Computed values

At the r²SCAN level, SrMgCu (P-62m) shows a reflectivity at 450 nm of 53 %, a reflectivity at 550 nm of 68 %, a reflectivity at 633 nm of 73 % and a reflectivity at 650 nm of 74 %. At the r²SCAN+U level, CrCaP4O12 (C2/c, monoclinic) shows a bulk modulus divided by modulus of rigidity of 1.91, a speed of longitudinal sound waves of 5.09 km s⁻¹, a v_t of 2.82 km s⁻¹, a Debye velocity of 3.14 km s⁻¹, a Debye temp. of 396 K and a κ_L,min of 1.1 W m-1 K-1. At the r²SCAN level, GaNi9Hf2 (P4/mmm, tetragonal) shows an electron occupation of the 4p subshell per gallium atom of 2.5 and a band center ε_4p − E_F of occupied Ga states of -4.31 eV. According to r²SCAN, WIn2O6 (P2/c, monoclinic) has an energy above the convex hull of 22 meV/atom, an energy of cohesion of 5.35 eV atom⁻¹, a mass density of 7.76 g cm⁻³ and a SOC-corrected formation energy of -2.028 eV atom⁻¹. According to r²SCAN+rVV10, Sn3SbTe2 (I4mm) has an ε_2^inter(0.5 eV) of 61, an ε_2^inter(0.75 eV) of 46, an ε_2^inter(1 eV) of 48, an ε_2^inter(1.25 eV) of 60, an ε_2^inter(1.5 eV) of 67 and an ε_2^inter(2 eV) of 30. At the r²SCAN level, Ni2Sc3Y (Pmc2_1, orthorhombic) shows an elastic tensor component C11 of 111 GPa, an elastic tensor component C12 of 60.6 GPa, an elastic tensor component C13 of 63.3 GPa, an elastic tensor component C22 of 108 GPa, an elastic tensor component C23 of 55.5 GPa and an elastic tensor component C33 of 91.0 GPa. According to r²SCAN+rVV10, MoSnSe5 (P1, triclinic) has a ΔE_f of -0.45 eV atom⁻¹. According to DD-RSH-CAM, In on Cd's site in MgCdTe2 (R3m) (remark: further charges may be stable) has a (+1/-1) defect level above the top of the valence band of 2.34 eV and a (+1/-1) defect level below the bottom of the conduction band of 0.43 eV.